Computed values

## AgTeS$_2$ (space group No. 31)
r²SCAN+rVV10 results
elastic stiffness constant C$_{11}$: 51.6 GPa
elastic stiffness constant C$_{12}$: 12.7 GPa
elastic stiffness constant C$_{13}$: 16.6 GPa
elastic stiffness constant C$_{22}$: 94.6 GPa
elastic stiffness constant C$_{23}$: 34.2 GPa
elastic stiffness constant C$_{33}$: 44.9 GPa

## ScCu$_3$S$_4$(1 0 2) slab (space group No. 121)
r2SCAN results
E$_{vac}$ − E$_F$: 6.09 eV

## Li2PuZr2Se6 (space group C2/m)
r2SCAN results
DOS(E$_F$) (with SOC): 0.36 per eV per atom

## GaMo$_6$Ge (space group No. 200)
r2SCAN results
elastic stiffness constant C$_{11}$: 465 GPa
elastic stiffness constant C$_{12}$: 140 GPa
elastic stiffness constant C$_{44}$: 113 GPa

## FeI$_2$ in bilayer form
r²SCAN+rVV10 results
separation energy per unit area: 0.219 J m⁻²
k$_s$: 9.48 GPa/nm
interlayer distance between facing atomic planes: 3.55 Å

## Ba$_3$PN (space group No. 194)
r²SCAN+rVV10 results
E$_{hull}$: 14 meV atom⁻¹
cohesive energy E$_c$: 3.98 eV/atom
D$_{calc}$: 5.25 g/cm³

## podlesnoite (BaCa$_2$C$_2$O$_6$F$_2$), O monovacancy (VO), site 16h at 0.2 0.16 0.13, in the growth that favours it most
r²SCAN with HSE06 band edges results
remark: further charges may be stable
defect formation enthalpy with the Fermi energy at midgap: 1.87 eV

## Sn₂CdBeP₄ (space group I4̄)
r2SCAN results
elastic stiffness constant C$_{11}$: 107 GPa
elastic stiffness constant C$_{12}$: 52.7 GPa
elastic stiffness constant C$_{13}$: 53.0 GPa
elastic stiffness constant C$_{33}$: 113 GPa
elastic stiffness constant C$_{44}$: 53.0 GPa
elastic stiffness constant C$_{66}$: 52.9 GPa